compound	space group	theory	remark	result
TiAs (titanium arsenide)	No. 194	DFT (PBE)	-	unit cell volume 139.9 Å³; number of formula units Z 4
Ba₃SSe₃Sn	No. 160	r²SCAN+rVV10	-	unit cell volume (hexagonal axes, 24 atoms) 814.1 Å³
Al₃Hf₃Mn₂Rh	No. 189	MACE-MPA-0 (machine-learned potential)	doubtful: it relaxed to a cell whose proportions differ from the given one's by over 8%	unit cell volume (9 atoms) 147.1 Å³; volume per atom 16.35 Å³
Y3In2Ga3	P-6m2	PET-OMat-S (machine-learned potential)	-	unit cell volume (8 atoms) 201.3 Å³
I₅YYb	No. 160	r²SCAN+rVV10	-	unit cell volume (hexagonal axes, Z = 3) 887.7 Å³
WIrO4	Cmmm	HSE06 hybrid DFT	-	unit cell volume (Z = 2) 130.9 Å³
Zn2SeTe	P-4m2	PBE+D3(BJ)	-	unit cell volume (4 atoms) 102.5 Å³
1T-titanium disulfide	-	vdW-DF3-opt2	-	unit cell volume 55.74 Å³; number of formula units Z 1; volume per atom 18.58 Å³
VW₈Zr	No. 166	DFT (PBE)	-	unit cell volume (hexagonal axes) 489.3 Å³; number of formula units Z 3
Rb4Ni6AuSn2	R-3m	DFT (PBE)	-	unit cell volume (hexagonal axes, Z = 3) 991.4 Å³
Mn3GaVSe8	R3m	MACE-MPA-0 (machine-learned potential)	-	unit cell volume (hexagonal axes, Z = 3) 835.3 Å³
PtTe₅	No. 10	r²SCAN+rVV10	-	unit cell volume 174.8 Å³; number of atoms in the cell 6; volume per atom 29.14 Å³
TiSi (titanium monosilicide)	No. 63	r2SCAN meta-GGA	-	unit cell volume 118.0 Å³; number of formula units Z 4
B2 PdCu	Pm-3m	EAM (force field)	-	unit cell volume (2 atoms) 27.31 Å³; volume per atom 13.65 Å³
EuF₈Y₂	No. 8	r2SCAN meta-GGA	-	unit cell volume 291.9 Å³; number of atoms in the cell 22
Ni₄P₂Zr	No. 136	r2SCAN meta-GGA	-	unit cell volume (Z = 2) 168.6 Å³